Q: What does r2SCAN+SOC give for holes in BeCdSi2P4 (space group I-4)?
A: The highest power factor over relaxation time (with a coefficient of at least 100 microvolt per K, 300 K) is 15 ×10¹⁰ W/(m K² s).

Q: What does HSE06+SOC give for p-type conduction in antipolar orthorhombic ZrO2?
A: The highest power factor over relaxation time (300 K) is 15 ×10¹⁰ W/(m K² s), the highest power factor over relaxation time (600 K) is 34 ×10¹⁰ W/(m K² s) and the highest power factor over relaxation time (900 K) is 45 ×10¹⁰ W/(m K² s).

Task: estimate the r2SCAN+SOC result for p-type conduction in cubic ordered Mg0.75Hg0.25Te (space group P-43m).
Answer: highest power factor over relaxation time (300 K) 7.7 ×10¹⁰ W/(m K² s), highest power factor over relaxation time (600 K) 23 ×10¹⁰ W/(m K² s) and highest power factor over relaxation time (900 K) 40 ×10¹⁰ W/(m K² s)

Task: estimate the HSE06+SOC result for p-type conduction in rhombohedral CdInPS (space group R3m).
Answer: highest power factor over relaxation time (300 K) 8.5 ×10¹⁰ W/(m K² s), highest power factor over relaxation time (600 K) 25 ×10¹⁰ W/(m K² s) and highest power factor over relaxation time (900 K) 47 ×10¹⁰ W/(m K² s)